Simulation summary

Cu2SrO2 (space group I41/amd, tetragonal), Cu-on-Sr antisite defect (Cu_{Sr}); HSE06 (remark: further charges may be stable); transition level above valence band (0/-1): 0.23 eV; transition level below conduction band (0/-1): 2.96 eV; transition level above valence band (-1/-3): 3.07 eV; transition level below conduction band (-1/-3): 0.12 eV
Nb4H3Se2S6 (space group P-6m2, hexagonal); r²SCAN+rVV10 (remark: the magnetic order is undecided); largest atomic moment: 0.44 μB; magnetisation: 0.04 T; size of the spin polarisation at Fermi level: 68 %; lead of parallel spins over the best other order: -3 meV per magnetic atom
NiCuLa2O5 (space group P2/c, monoclinic); r²SCAN+U; volume: 13 Å³ per atom
SnAg2BaSe3S (space group P1, triclinic); r²SCAN+rVV10; electron density of states mass: 0.29 m_e; effective density of conduction states at 300 K: 3.9e+18 per cm³; distance to the next conduction band: 1.46 eV; hole mass: 0.40 m_e; hole density of states mass: 0.42 m_e; effective density of valence states at 300 K: 6.8e+18 per cm³
AuTi4C2As (space group P-6m2, hexagonal), +4.5% uniaxial strain along [11-20]; SOGGA11; density of states within about 0.2 eV of the Fermi level: 0.715 states/eV per atom; energy relative to the unstrained cell: 12.88 meV/atom; uniaxial stress, positive in tension: 7.045 GPa
spinel Ga2CdO4; r²SCAN; field gradient's asymmetry (O): 0.00; quadrupole coupling size (O): 0.591 MHz; highest NQR line (O): 0.177 MHz
Li2Mg6Au (space group P-3m1); r²SCAN; absorption of a small sphere in water (400 to 700 nm): 12 μm²/μm³; absorption of a small sphere in water (700 to 1350 nm): 4.1 μm²/μm³
SrCaGe2O6 (space group C2/c); r²SCAN; calculated band gap: 3.6 eV